DFT results

When trigonal BNH<sub>2</sub> (#156) is calculated with r2SCAN+D4, the density is 1.83 g/cm^3 and the formation energy with respect to competing phases is 43 meV per atom. Experimentally, BNH2 (tetragonal, P41212) has a density of 1.115 g/cm³ (115 K, calculated from lattice parameters).

When cubic TaIr<sub>6</sub>Zn (#225) is calculated with DFT (PBE), the density is 19.62 g/cm^3, the formation energy with respect to competing phases is 104 meV per atom, the E<sub>coh</sub> is 6.94 eV atom⁻¹ and the total DOS at the Fermi energy is 0.82 per eV per atom.

When tetragonal ordered In<sub>0.25</sub>Ga<sub>0.75</sub>N (#121) is calculated with r2SCAN meta-GGA, the density is 6.370 g/cm^3, the mean nearest-neighbor separation is 1.979 Å, the unit-cell parameter a is 4.636 Å, the lattice constant c is 9.217 Å and the N-site bond length averaged over the 4 nearest neighbours is 2.007 Å.

We ran r2SCAN+rVV10 on rhombohedral CsIBr<sub>2</sub> (#166) and found that its density is 4.54 g/cm^3, its formation energy with respect to competing phases is -45 meV per atom and its E<sub>coh</sub> is 2.43 eV atom⁻¹. When CsIBr2 (phase not stated) is measured, the density is 4.25 g/cm³ (orthorhombic).

When orthorhombic Li<sub>5</sub>GeN<sub>3</sub> (#20) is calculated with r2SCAN meta-GGA, the density is 3.03 g/cm^3 and the E<sub>coh</sub> is 3.50 eV atom⁻¹. Experiment gives Li5GeN3 (cubic, Ia-3) a density of 2.95 g/cm³.

When SrCaMgAg (F-43m) is calculated with r2SCAN meta-GGA, the density is 3.54 g/cm^3, the formation energy with respect to competing phases is 117 meV per atom, the E<sub>coh</sub> is 2.20 eV atom⁻¹ and the total DOS at the Fermi energy is 0.88 per eV per atom.

We ran r2SCAN meta-GGA on monoclinic Co<sub>3</sub>NiB<sub>4</sub> (#6) and found that its density is 7.56 g/cm^3, its formation energy with respect to competing phases is 1 meV per atom, its E<sub>coh</sub> is 5.73 eV atom⁻¹ and its total DOS at the Fermi energy is 0.37 per eV per atom.

When tetragonal Na<sub>4</sub>BaI<sub>5</sub> (#129) is calculated with r2SCAN meta-GGA, the density is 3.91 g/cm^3, the formation energy with respect to competing phases is 25 meV per atom and the E<sub>coh</sub> is 2.75 eV atom⁻¹.

We ran r2SCAN meta-GGA on monoclinic ordered Hf<sub>0.5</sub>Ti<sub>0.5</sub>O<sub>2</sub> (#12) and found that its density is 6.34 g/cm^3 and its E<sub>coh</sub> is 7.27 eV atom⁻¹. As measured, Hf0.5Ti0.5O2 (Pbcn) has a density of 7.21 g/cm³.

When HfRhSi (Pnma) is calculated with DFT (PBEsol), the density is 11.13 g/cm^3 and the total DOS at the Fermi energy is 0.68 per eV per atom.

We ran DFT (PBE) on alpha-MnAs (#194) and found that its density is 6.76 g/cm^3, its formation energy with respect to competing phases is 36 meV per atom, its E<sub>coh</sub> is 3.65 eV atom⁻¹ and its total DOS at the Fermi energy is 0.69 per eV per atom. When it is measured, the density is 6.18 g/cm³.

We ran r2SCAN meta-GGA on monoclinic Ni<sub>3</sub>Bi<sub>2</sub>Se<sub>2</sub> (#12) and found that its density is 9.15 g/cm^3, its formation energy with respect to competing phases is -23 meV per atom, its E<sub>coh</sub> is 3.60 eV atom⁻¹ and its total DOS at the Fermi energy is 0.31 per eV per atom. In experiments on it, the density is 9.21 g/cm³ (Bi2Ni3S2 type (parkerite), single crystal, X-ray density, X-ray diffraction).

We ran DFT (PBE) on RuVSe (F-43m) and found that its density is 7.67 g/cm^3, its formation energy with respect to competing phases is 360 meV per atom, its E<sub>coh</sub> is 5.03 eV atom⁻¹ and its total DOS at the Fermi energy is 0.68 per eV per atom.

When tetragonal Pd<sub>2</sub>CuH<sub>2</sub> (#139) is calculated with r2SCAN meta-GGA, the density is 9.83 g/cm^3, the formation energy with respect to competing phases is 17 meV per atom and the total DOS at the Fermi energy is 0.18 per eV per atom.

We ran DFT (PBE) on inverse perovskite Sm<sub>3</sub>InN and found that its density is 7.92 g/cm^3, its formation energy with respect to competing phases is -113 meV per atom and its total DOS at the Fermi energy is 0.37 per eV per atom.

When CaNi3O4 (Pm-3n) is calculated with r2SCAN+U, the density is 5.90 g/cm^3.

When YSI (Pmmn) is calculated with r2SCAN+D4, the density is 3.95 g/cm^3. In the lab, YSI (hexagonal) shows a density of 4.03 g/cm³ (X-ray density).

We ran DFT (PBE) on monoclinic Sm<sub>2</sub>CrO<sub>6</sub> (#15) and found that its density is 6.21 g/cm^3 and its formation energy with respect to competing phases is -27 meV per atom.

We ran r2SCAN meta-GGA on tetragonal Zr<sub>9</sub>Ni<sub>2</sub>P<sub>4</sub> (#127) and found that its density is 6.59 g/cm^3, its formation energy with respect to competing phases is -4 meV per atom, its E<sub>coh</sub> is 6.01 eV atom⁻¹ and its total DOS at the Fermi energy is 0.95 per eV per atom.

We ran r2SCAN meta-GGA on CaMnP2 (Amm2) and found that its density is 3.36 g/cm^3 and its E<sub>coh</sub> is 3.97 eV atom⁻¹.

When Co2Pt2Zn (Immm) is calculated with DFT (PBE), the density is 14.09 g/cm^3, the formation energy with respect to competing phases is 82 meV per atom, the E<sub>coh</sub> is 4.64 eV atom⁻¹ and the total DOS at the Fermi energy is 0.91 per eV per atom.

We ran r2SCAN meta-GGA on KN3 (C2/m) and found that its density is 2.02 g/cm^3 and its E<sub>coh</sub> is 3.97 eV atom⁻¹. In the lab, KN3 (I4/mcm) shows a density of 2.04 g/cm³ (293 K).

We ran r2SCAN meta-GGA on tetragonal Hf<sub>2</sub>Ir (#140) and found that its density is 15.32 g/cm^3, its mean nearest-neighbor separation is 2.776 Å, its unit-cell parameter a is 6.439 Å, its lattice constant c is 5.741 Å and its Hf-site bond length averaged over the 15 nearest neighbours is 3.247 Å.

We ran r2SCAN+U on monoclinic Sr<sub>3</sub>Mn<sub>2</sub>Re<sub>2</sub>O<sub>12</sub> (#4) and found that its density is 6.16 g/cm^3 and its formation energy with respect to competing phases is 7 meV per atom.

When CuN3 (Cmcm) is calculated with r2SCAN meta-GGA, the density is 3.61 g/cm^3, the formation energy with respect to competing phases is 556 meV per atom and the E<sub>coh</sub> is 4.02 eV atom⁻¹. Measurements on CuN3 (I41/a) find a density of 3.34 g/cm³ (X-ray).

When 2H β-CuSCN is calculated with DFT (PBE), the density is 2.86 g/cm^3, the formation energy with respect to competing phases is 270 meV per atom and the E<sub>coh</sub> is 4.76 eV atom⁻¹. When CuSCN (phase not stated) is measured, the density is 2.85 g/cm³ (described as amorphous powder).

We ran r2SCAN meta-GGA on orthorhombic Th<sub>2</sub>TiOsIr<sub>2</sub>Al<sub>8</sub> (#63) and found that its density is 8.86 g/cm^3, its E<sub>coh</sub> is 5.58 eV atom⁻¹ and its total DOS at the Fermi energy is 0.227 per eV per atom.

When Cs2CoCl6 (Fm-3m) is calculated with r2SCAN+U, the density is 3.32 g/cm^3, the formation energy with respect to competing phases is 120 meV per atom and the total DOS at the Fermi energy is 1.00 per eV per atom.

We ran DFT (PBE) on stannite Cu2MnSnSe4 (I-42m) and found that its density is 5.29 g/cm^3, its formation energy with respect to competing phases is 28 meV per atom, its E<sub>coh</sub> is 3.39 eV atom⁻¹ and its total DOS at the Fermi energy is 0.03 per eV per atom. When Cu2MnSnSe4 (I-42m) is measured, the density is 5.43 g/cm³ (tetragonal, X-ray density).

We ran vdW-DF3-opt2 on monoclinic TlAuSe<sub>3</sub> (#15) and found that its density is 7.90 g/cm^3 and its formation energy with respect to competing phases is 29 meV per atom.

When cubic Ba(OH)I (#198) is calculated with r2SCAN meta-GGA, the density is 4.76 g/cm^3, the formation energy with respect to competing phases is -68 meV per atom and the E<sub>coh</sub> is 4.19 eV atom⁻¹.

We ran r2SCAN+rVV10 on cubic PtSnS (#198) and found that its density is 9.93 g/cm^3, its formation energy with respect to competing phases is -115 meV per atom and its E<sub>coh</sub> is 4.90 eV atom⁻¹. In experiments on PtSnS (orthorhombic), the density is 10.06 g/cm³ (X-ray density).